TaW7Si16 (space group I4/mmm)
functional: DFT (r2SCAN)
volume of the conventional unit cell (48 atoms): 649.4 Å³

MgCdCrO4 (space group Imma)
functional: PBE+U
volume of the conventional unit cell: 339.9 Å³
number of formula units Z: 4

orthorhombic ordered Zn0.75Hg0.25Se (space group Amm2, #38)
functional: vdW-DF3-opt2
volume of the conventional unit cell: 411.7 Å³
number of atoms in the cell: 16

tetragonal CaPdHg5 (space group P4/mmm, #123)
functional: DFT (r2SCAN)
volume of the conventional unit cell (7 atoms): 167.0 Å³

Ba2SbI (space group R-3m)
functional: r2SCAN+rVV10
volume of the conventional unit cell (hexagonal axes, Z = 3): 542.2 Å³

TlSrSb3Si2O13 (space group P-31m)
functional: rev-vdW-DF2
volume of the conventional unit cell (Z = 2): 625.2 Å³

B2 LuAu (space group Pm-3m)
functional: DFT (PBEsol)
volume of the conventional unit cell: 42.12 Å³
number of formula units Z: 1

tetragonal Ba3Gd2O7 (space group I4/mmm, #139)
functional: DFT (r2SCAN)
volume of the conventional unit cell (24 atoms): 427.0 Å³

wolframite InTaO4
functional: DFT (r2SCAN)
volume of the conventional unit cell: 145.3 Å³
number of atoms in the cell: 12
volume per atom: 12.11 Å³

hcp Au (space group P63/mmc)
functional: DFT (LDA)
volume of the conventional unit cell: 33.81 Å³
number of atoms in the cell: 2
volume per atom: 16.91 Å³

monoclinic Ti2PSe2 (space group C2/m, #12)
functional: rVV10
volume of the conventional unit cell (Z = 2): 196.3 Å³
volume per atom: 19.63 Å³

tetragonal FePtPd6 (space group P4/mmm, #123)
functional: DFT (PBEsol)
volume of the conventional unit cell (8 atoms): 115.0 Å³

orthorhombic ZnSbO2Cl (space group Cmcm, #63)
functional: r2SCAN+rVV10
volume of the conventional unit cell (20 atoms): 423.6 Å³

triclinic TaS4At (space group P-1, #2)
functional: r2SCAN+rVV10
volume of the conventional unit cell: 313.9 Å³
number of atoms in the cell: 12
volume per atom: 26.16 Å³

AlTe (space group R3m)
functional: PET-OMat-S+D3(BJ) (machine-learned potential)
volume of the conventional unit cell (hexagonal axes): 364.1 Å³
number of atoms in the cell: 12

orthorhombic CrCo5 (space group Cmmm, #65)
functional: MEAM (force field)
volume of the conventional unit cell (12 atoms): 132.9 Å³

cubic LiMg2Pd (space group Fm-3m, #225)
functional: DFT (r2SCAN)
volume of the conventional unit cell (Z = 4): 266.3 Å³

orthorhombic Mn5In (space group Cmmm, #65)
functional: DFT (PBEsol)
volume of the conventional unit cell: 147.7 Å³
number of atoms in the cell: 12

AlB2-type MoB2
functional: DFT (r2SCAN)
volume of the conventional unit cell (3 atoms): 26.19 Å³
volume per atom: 8.730 Å³

CdMnS2 (space group Cm)
functional: PET-OMat-S (machine-learned potential)
volume of the conventional unit cell: 192.9 Å³
number of atoms in the cell: 8

orthorhombic Sc2V4Si5 (space group Ibam, #72)
functional: DFT (r2SCAN)
volume of the conventional unit cell: 631.8 Å³
number of atoms in the cell: 44
volume per atom: 14.36 Å³

Zn3Sc2Os (space group P4/mmm)
functional: r2SCAN+SOC
volume of the conventional unit cell (Z = 1): 99.12 Å³

monoclinic La6Si2C (space group P2_1/c, #14)
functional: DFT (r2SCAN)
volume of the conventional unit cell: 543.4 Å³
number of formula units Z: 2
volume per atom: 30.19 Å³

orthorhombic Na2PbI4 (space group Imma, #74)
functional: hybrid DFT (HSE06)
volume of the conventional unit cell: 1091 Å³
number of atoms in the cell: 28